Simulation summary

| Compound | Symmetry | Functional | Volume of the conventional unit cell [Å³] | Number of atoms in the cell |
|---|---|---|---|---|
| Ni6SiAs2 | P-62m | GGA-PBE | 109.5 | 9 |